| compound | symmetry | system | functional | remark | result |
|---|---|---|---|---|---|
| O₅Si₂Sr | No. 64 | - | r2SCAN meta-GGA | - | ν of the strongest IR band 633 cm-1; IR intensity of the most intense mode 902 km/mol; total intensity of the IR-active modes 6440 km/mol; maximum polar-mode LO frequency ω_LO 1123 cm-1 |
| AuCsF₆ | No. 148 | hole-type charge carriers | r2SCAN with spin–orbit coupling | The holes are so heavy that they may hop rather than move in bands, which the calculation assumes | maximum PF/τ at 300 K 3.9 ×10¹⁰ W/(m K² s); maximum PF/τ at 600 K 3.1 ×10¹⁰ W/(m K² s); maximum PF/τ at 900 K 2.5 ×10¹⁰ W/(m K² s) |
| a-SiN:H (43.4 at.% Si, 51.9 at.% N and 4.7 at.% H, ρ = 2.8 g/cm³) | - | - | r2SCAN+rVV10 | a learned potential made the glass | mean Born charge of H -0.27 e; mean Born charge of N -2.55 e; mean Born charge of Si 3.08 e |
| Mo₂NbO₈V | No. 10 | +1% biaxial strain in the (100) plane | DFT (PBEsol) | - | mean atomic volume 10.8 Å³/atom |
| a-In₂₆.₈Al₁₃.₂O₆₀ | - | - | r2SCAN with HSE06's shift | a learned potential made the glass | refractive index at a wavelength of 633 nm 1.973 |
| Ga₂Sn₅Sr₅ | No. 12 | Mössbauer hyperfine parameters of 119Sn | r2SCAN meta-GGA | - | ⟨δ⟩ relative to CaSnO₃ or SnO₂ 2.14 mm/s |
| Ge₂Sb₂Se₅ | No. 164 | conduction electrons | r2SCAN with spin–orbit coupling | The undoped crystal's own electrons and holes change the coefficient by 10 μV/K or more up to 10¹⁹ per cm³ at 600 K and up to 10¹⁹ at 900 K, and the second set's often at heavier doping and lower temperature too. Those values, of which some even have their sign reversed, hang on the gap, and on giving electrons and holes the same relaxation time. r2SCAN usually makes a gap too narrow. HSE06 gives these bands a gap of 0.38 eV | maximum PF/τ at 300 K 16 ×10¹⁰ W/(m K² s) |
| LuNO₄ | No. 82 | (1 3 0) slab | r2SCAN meta-GGA | perhaps lowered by a distortion | specific surface energy 0.34 J m-2 |
| Bi₂SSc₂Sr₂ | No. 139 | neutral S-site vacancy, 35-atom cell | DFT (PBEsol) | - | D(E) averaged from about 0.4 eV below to about 0.4 eV above E_F 0.958 states/eV per atom |
| N₂Y₃ | No. 166 | - | r2SCAN+D4 | - | elongation of the Wulff shape 1; ECS flatness 1.17; mean surface energy of the equilibrium morphology 1.18 J m-2; formation energy of a 5-nanometer particle -1.401 eV atom⁻¹ |
| Sm(NO3)3·6H2O | P-1 | - | r2SCAN+rVV10 | - | m_e* at 5° from a 11 m_e; effective mass of electrons at an angle of 18° to the crystallographic b axis 39 m_e; electron effective mass at 4° from the normal to the ab plane 50 m_e |
| L12-ordered CoNi₃ | - | +2.4% biaxial strain in the (001) plane | DFT-LDA | - | lowest optical phonon frequency at Γ (imaginary shown as negative) 181.1 cm-1 |